Computed values

At the r²SCAN+rVV10 level, F-43m GaAs(110) on F-43m GaP(110) shows a W<sub>sep</sub> of 1.91 J m⁻², a shortest nearest-neighbor distance across the interface of 2.34 angstrom and a dipole potential step across the interface of -0.0592 eV. At the r²SCAN+rVV10 level, cubic SnTe(110) covered by cubic InSb(110) shows a W<sub>sep</sub> of 0.734 J m⁻², a shortest nearest-neighbor distance across the interface of 2.93 angstrom and a dipole potential step across the interface of -0.0506 eV. At the r²SCAN+rVV10 level, cubic CoSi(100) covered by cubic ZrN(100) shows a W<sub>sep</sub> of 3.13 J m⁻², a shortest nearest-neighbor distance across the interface of 2.14 angstrom and a Φ(ZrN) − Φ(CoSi) of -2.45 eV. According to r²SCAN+rVV10, TiO<sub>2</sub>(112) [I4<sub>1</sub>/amd] covered by tetragonal NbGa<sub>3</sub>(001) (remark: this method failed a lab check: work of separation) has a W<sub>sep</sub> of 1.43 J m⁻². At the r²SCAN+rVV10 level, trigonal Ge<sub>3</sub>N<sub>4</sub>(10-10) covered by hexagonal WSe<sub>2</sub>(0001) shows a W<sub>sep</sub> of 0.524 J m⁻², a shortest nearest-neighbor distance across the interface of 2.59 angstrom and a dipole potential step across the interface of -1.15 eV. According to r²SCAN+rVV10, Bi(0001)/MgCO<sub>3</sub>(10−14) (remark: this method failed a lab check: a work of adhesion's change between two substrates) has a W<sub>sep</sub> of 0.260 J m⁻², a work of adhesion (capped at twice the metal surface energy) of 0.261 J m⁻² and a wetting angle of 99.3 degrees. According to r²SCAN+rVV10, rhombohedral GeSb<sub>2</sub>Te<sub>4</sub>(0001) covered by tetragonal NbGa<sub>3</sub>(112) (remark: this method failed a lab check: work of separation) has a W<sub>sep</sub> of 0.849 J m⁻². At the r²SCAN+rVV10 level, hexagonal YCuO<sub>2</sub>(11-22) covered by tetragonal MgH<sub>2</sub>(110) shows a W<sub>sep</sub> of 1.21 J m⁻², a shortest nearest-neighbor distance across the interface of 1.98 angstrom and a dipole potential step across the interface of 0.77 eV. According to r²SCAN+rVV10, tetragonal NdOCl(001) covered by orthorhombic SiB<sub>3</sub>(010) has a W<sub>sep</sub> of 0.363 J m⁻², a shortest nearest-neighbor distance across the interface of 2.35 angstrom and a dipole potential step across the interface of 0.314 eV. According to r²SCAN+rVV10, Tl(0001)/Al-terminated Ti<sub>2</sub>AlN(0001) has a W<sub>sep</sub> of 1.27 J m⁻², a work of adhesion (capped at twice the metal surface energy) of 0.94 J m⁻², a wetting angle of 0 degrees and an equilibrium interfacial distance d<sub>0</sub> of 2.59 angstrom. According to r²SCAN+rVV10, rhombohedral RbTbS<sub>2</sub>(10-14) covered by trigonal AgScSe<sub>2</sub>(10-12), lattice match 2 has a W<sub>sep</sub> of 0.473 J m⁻², a shortest nearest-neighbor distance across the interface of 2.52 angstrom and a dipole potential step across the interface of 1.17 eV. At the r²SCAN+rVV10 level, rhombohedral NaInS<sub>2</sub>(10-14) covered by cubic SiGe(110), lattice match 2 shows a W<sub>sep</sub> of 0.732 J m⁻², a shortest nearest-neighbor distance across the interface of 2.23 angstrom and a dipole potential step across the interface of 1.58 eV. According to r²SCAN+rVV10, R-3m HgIn(01-12) on Pm-3m TmMg(100) has a W<sub>sep</sub> of 2.57 J m⁻², a shortest nearest-neighbor distance across the interface of 3.01 angstrom and a Φ(HgIn) − Φ(TmMg) of 0.88 eV. According to r²SCAN+rVV10, cubic CaTe(100) covered by cubic SnTe(100) has a W<sub>sep</sub> of 0.718 J m⁻², a shortest nearest-neighbor distance across the interface of 3.20 angstrom and a dipole potential step across the interface of 0.537 eV. At the r²SCAN+rVV10 level, rhombohedral CuGaO<sub>2</sub>(01-12) covered by cubic NbN(100) (remark: this method failed a lab check: work of separation) shows a W<sub>sep</sub> of 2.01 J m⁻². At the r²SCAN+rVV10 level, hexagonal Mg(0001) covered by W(110) [Im-3m] shows a W<sub>sep</sub> of 2.72 J m⁻², a shortest nearest-neighbor distance across the interface of 2.73 angstrom and a Φ(W) − Φ(Mg) of 1.10 eV. At the r²SCAN+rVV10 level, orthorhombic SrSn(001) covered by tetragonal CuAl<sub>2</sub>(101) shows a W<sub>sep</sub> of 1.51 J m⁻², a shortest nearest-neighbor distance across the interface of 2.58 angstrom and a Φ(CuAl<sub>2</sub>) − Φ(SrSn) of 1.25 eV. At the r²SCAN+rVV10 level, tetragonal V<sub>3</sub>S(110) covered by hexagonal AuSn(10-11) shows a W<sub>sep</sub> of 2.45 J m⁻², a shortest nearest-neighbor distance across the interface of 2.62 angstrom and a Φ(AuSn) − Φ(V<sub>3</sub>S) of 1.06 eV. At the r²SCAN+rVV10 level, cubic PbSe(110) covered by cubic Mg<sub>2</sub>Ge(110), lattice match 3 shows a W<sub>sep</sub> of 1.22 J m⁻², a shortest nearest-neighbor distance across the interface of 2.71 angstrom and a dipole potential step across the interface of 0.120 eV. According to r²SCAN+rVV10, P4/mbm Mo3B2(110) on R-3m RbTbSe2(10-14) (remark: this method failed a lab check: work of separation) has a W<sub>sep</sub> of 1.44 J m⁻². According to r²SCAN+rVV10, rhombohedral La<sub>2</sub>GeI<sub>2</sub>(0001) covered by cubic HfRu(111) (remark: this method failed a lab check: work of separation) has a W<sub>sep</sub> of 1.06 J m⁻². At the r²SCAN+rVV10 level, orthorhombic KO(110) covered by cubic V<sub>3</sub>Sb(100) (remark: this method failed a lab check: work of separation) shows a W<sub>sep</sub> of 4.07 J m⁻². According to r²SCAN+rVV10, tetragonal Ba<sub>2</sub>SnO<sub>4</sub>(001) covered by cubic SrS(100), lattice match 2 has a W<sub>sep</sub> of 0.392 J m⁻², a shortest nearest-neighbor distance across the interface of 2.72 angstrom and a dipole potential step across the interface of 0.782 eV. At the r²SCAN+rVV10 level, tetragonal AlInP<sub>2</sub>(100) [zincblende (110)] covered by tetragonal MoSi<sub>2</sub>(110) (remark: this method failed a lab check: work of separation) shows a W<sub>sep</sub> of 1.71 J m⁻². According to r²SCAN+rVV10, TiSi<sub>2</sub>(010) [Fddd] covered by cubic TbAs(100) has a W<sub>sep</sub> of 1.63 J m⁻², a shortest nearest-neighbor distance across the interface of 2.39 angstrom and a Φ(TbAs) − Φ(TiSi<sub>2</sub>) of -0.42 eV. According to r²SCAN+rVV10, cubic Bi<sub>12</sub>GeO<sub>20</sub>(100) covered by cubic Xe(100) has a W<sub>sep</sub> of 0.164 J m⁻², a shortest nearest-neighbor distance across the interface of 3.44 angstrom and a dipole potential step across the interface of -0.184 eV. At the r²SCAN+rVV10 level, tetragonal CdZnTe<sub>2</sub>(100) [zincblende (110)] covered by orthorhombic P(010) shows a W<sub>sep</sub> of 0.26 J m⁻², a shortest nearest-neighbor distance across the interface of 3.25 angstrom and a dipole potential step across the interface of -0.09 eV. At the r²SCAN+rVV10 level, trigonal Co<sub>2</sub>AlSi<sub>2</sub>(11-20) covered by cubic Ta<sub>3</sub>Al<sub>2</sub>C(100) shows a W<sub>sep</sub> of 3.52 J m⁻², a shortest nearest-neighbor distance across the interface of 1.94 angstrom and a Φ(Ta<sub>3</sub>Al<sub>2</sub>C) − Φ(Co<sub>2</sub>AlSi<sub>2</sub>) of -0.749 eV. At the r²SCAN+rVV10 level, cubic Mo(110) covered by cubic Rh(110) shows a W<sub>sep</sub> of 5.34 J m⁻², a shortest nearest-neighbor distance across the interface of 2.49 angstrom and a Φ(Rh) − Φ(Mo) of -0.14 eV. According to r²SCAN+rVV10, cubic HoTl(100) covered by cubic TiN(100) has a W<sub>sep</sub> of 2.09 J m⁻², a shortest nearest-neighbor distance across the interface of 2.36 angstrom and a Φ(TiN) − Φ(HoTl) of -0.728 eV. According to r²SCAN+rVV10, P-3m1 SrMg2Sb2(10-11) on P21/c CaTiSiO5(100) has a W<sub>sep</sub> of 0.654 J m⁻², a shortest nearest-neighbor distance across the interface of 1.96 angstrom and a dipole potential step across the interface of -0.00357 eV. At the r²SCAN+rVV10 level, hexagonal AlN(10-10) covered by tetragonal TaP(101) (remark: this method failed a lab check: work of separation) shows a W<sub>sep</sub> of 1.95 J m⁻².